DFT results

- Ba2Ca(VO)2(PO4)4 (space group Pc, #7): r2SCAN shifted to the HSE06 gap onset of direct absorption at 1 per μm 3.33 eV, calculated onset above band gap 0.05 eV, onset of direct absorption at 10 per μm 3.53 eV, direct absorption at 589 nm 0.00 per μm, efficiency of an ideal solar cell 0.5 μm thick by direct absorption 1.8 %
- Co2(TeO3)F2 (space group Pnma, #62): r2SCAN+U shifted to the HSE06 gap onset of direct absorption at 1 per μm 4.54 eV, calculated onset above band gap 0.13 eV, onset of direct absorption at 10 per μm 5.18 eV, direct absorption at 589 nm 0.00 per μm, efficiency of an ideal solar cell 0.5 μm thick by direct absorption 0.0 %
- divanadium trisulfate (space group C2/c, #15): r2SCAN+U shifted to the HSE06 gap onset of direct absorption at 1 per μm 3.11 eV, calculated onset above band gap 0.16 eV, onset of direct absorption at 10 per μm 4.45 eV, direct absorption at 589 nm 0.00 per μm, efficiency of an ideal solar cell 0.5 μm thick by direct absorption 3.3 %
- ZnMnO3 (space group C2/m, #12): r2SCAN+U shifted to the HSE06 gap onset of direct absorption at 1 per μm 3.54 eV, calculated onset above band gap 0.35 eV, onset of direct absorption at 10 per μm 3.70 eV, direct absorption at 589 nm 0.00 per μm, efficiency of an ideal solar cell 0.5 μm thick by direct absorption 1.0 %
- CaMg6MnO8 (space group P4/mmm): r2SCAN+U shifted to the HSE06 gap onset of direct absorption at 1 per μm 4.61 eV, calculated onset above band gap 1.55 eV, onset of direct absorption at 10 per μm 6.11 eV, direct absorption at 589 nm 0.00 per μm, efficiency of an ideal solar cell 0.5 μm thick by direct absorption 0.1 %
- C3H9Al3NO14P3 (space group Cc): r2SCAN+rVV10 shifted to the HSE06 gap onset of direct absorption at 1 per μm 6.64 eV, calculated onset above band gap 0.02 eV, onset of direct absorption at 10 per μm 6.65 eV, direct absorption at 589 nm 0.00 per μm, efficiency of an ideal solar cell 0.5 μm thick by direct absorption 0.0 %
- C16H20Cl2NiO10 (space group P-1, #2): r2SCAN+rVV10 shifted to the HSE06 gap onset of direct absorption at 1 per μm 4.79 eV, calculated onset above band gap 0.44 eV, onset of direct absorption at 10 per μm 4.91 eV, direct absorption at 589 nm 0.00 per μm, efficiency of an ideal solar cell 0.5 μm thick by direct absorption 0.0 %
- CaBiO2I (space group Cmcm): r2SCAN shifted to the HSE06 gap onset of direct absorption at 1 per μm 4.41 eV, calculated onset above band gap 0.63 eV, onset of direct absorption at 10 per μm 4.78 eV, direct absorption at 589 nm 0.00 per μm, efficiency of an ideal solar cell 0.5 μm thick by direct absorption 0.0 %
- RaTc2O8 (space group C2/m): r2SCAN shifted to the HSE06 gap onset of direct absorption at 1 per μm 4.79 eV, calculated onset above band gap 0.14 eV, onset of direct absorption at 10 per μm 4.85 eV, direct absorption at 589 nm 0.00 per μm, efficiency of an ideal solar cell 0.5 μm thick by direct absorption 0.0 %
- Y2TiMoO8 (space group I-4, #82): r2SCAN shifted to the HSE06 gap onset of direct absorption at 1 per μm 3.91 eV, calculated onset above band gap 0.10 eV, onset of direct absorption at 10 per μm 4.12 eV, direct absorption at 589 nm 0.00 per μm, efficiency of an ideal solar cell 0.5 μm thick by direct absorption 0.1 %
- CsMnGa2(PO4)3·2H2O (space group C2/c, #15): r2SCAN+U shifted to the HSE06 gap onset of direct absorption at 1 per μm 6.35 eV, calculated onset above band gap 1.43 eV, onset of direct absorption at 10 per μm 7.92 eV, direct absorption at 589 nm 0.00 per μm, efficiency of an ideal solar cell 0.5 μm thick by direct absorption 0.0 %
- FeRhF6 (space group P-31c, #163): r2SCAN+U shifted to the HSE06 gap onset of direct absorption at 1 per μm 3.27 eV, calculated onset above band gap 0.09 eV, onset of direct absorption at 10 per μm 3.47 eV, direct absorption at 589 nm 0.00 per μm, efficiency of an ideal solar cell 0.5 μm thick by direct absorption 2.3 %